{"formula": "NbMnRuIr", "sg": "F-43m", "xc": "vdW-DF-cx", "magnetic moment [μB per formula unit]": 4.76}
{"formula": "NiV5S8", "sg": "F-43m", "xc": "r2SCAN", "net magnetic moment per formula unit [μB]": 9.00}
{"formula": "Zn₂CoO₃", "sg": "Imm2, no. 44", "xc": "r2SCAN", "magnetic moment [μB/formula unit]": 0.00}
{"formula": "MgNiAl₆V₈O₃₂", "sg": "R3, no. 146", "xc": "r²SCAN+rVV10", "total spin moment [μB/formula unit]": 0.00}
{"formula": "BiAs₃O₆", "sg": "P4₃32, no. 212", "xc": "r²SCAN+rVV10", "net moment [μB per formula unit]": 0.00}
{"formula": "Ho2NiSb4", "sg": "P-4m2", "xc": "r²SCAN+rVV10", "remark": "4f moments left out", "magnetic moment per formula unit [μB]": 0.00}
{"formula": "wurtz-stannite Ag₂CdSiS₄", "xc": "r²SCAN+rVV10", "net magnetic moment per formula unit [μB]": 0.00}
{"formula": "HfZrFe₄", "sg": "P6̄m2, no. 187", "xc": "r2SCAN", "remark": "another spin order may be lower", "net moment [μB per formula unit]": 6.97}
{"formula": "cubic perovskite RbMgCl₃", "xc": "r2SCAN", "magnetic moment per formula unit [μB]": 0.00}
{"formula": "MoW₅Fe₂S₈", "sg": "P1, no. 1", "xc": "r2SCAN", "remark": "another spin order may be lower", "total magnetic moment [μB/formula unit]": 7.96}
{"formula": "Ti₂Cu", "sg": "Fd3̄m, no. 227", "xc": "TM", "remark": "another spin order may be lower", "total spin moment [μB per formula unit]": 1.00}
{"formula": "Mg₃ZnO₄", "sg": "P6₃/mmc, no. 194", "xc": "r²SCAN+rVV10", "magnetic moment [μB/formula unit]": 0.00}
{"formula": "AlAsO₄", "sg": "Pnma, no. 62", "xc": "r2SCAN", "magnetic moment per formula unit [μB]": 0.00}
{"formula": "Co₇Ge₃Si", "sg": "P6̄m2, no. 187", "xc": "PBEsol", "remark": "another spin order may be lower", "magnetic moment per formula unit [μB]": 2.61}
{"formula": "CaMg3Ti4O12", "sg": "Im-3", "xc": "r²SCAN+U", "magnetic moment [μB/formula unit]": 0.00}
{"formula": "BiTiWO6", "sg": "R3", "xc": "r2SCAN", "magnetic moment [μB per formula unit]": 0.00}
{"formula": "LaLuO3", "sg": "Pnma", "xc": "r2SCAN", "magnetic moment per formula unit [μB]": 0.00}
{"formula": "Zr₃Co₃Ge₂Si", "sg": "P6̄, no. 174", "xc": "PBEsol", "remark": "another spin order may be lower", "total magnetic moment per formula unit [μB]": 0.59}
{"formula": "Fe₂In", "sg": "P3̄m1, no. 164", "xc": "PBEsol", "remark": "another spin order may be lower", "magnetic moment per formula unit [μB]": 4.65}
{"formula": "MgSc₂Se₄", "sg": "Imma, no. 74", "xc": "r2SCAN", "total magnetic moment per formula unit [μB]": 0.00}
{"formula": "YZrSb", "sg": "P4/nmm, no. 129", "xc": "r²SCAN+rVV10", "total spin moment per formula unit [μB]": 0.5}
{"formula": "Mn₅As₂O₁₂", "sg": "R3̄, no. 148", "xc": "r2SCAN", "total magnetic moment [μB per formula unit]": 0.00}
{"formula": "defect chalcopyrite ZnIn₂Se₄", "xc": "r²SCAN+rVV10", "net moment per formula unit [μB]": 0.00}
{"formula": "WO₂Cl₂", "sg": "Cc, no. 9", "xc": "r²SCAN+D4", "total magnetic moment per formula unit [μB]": 0.00}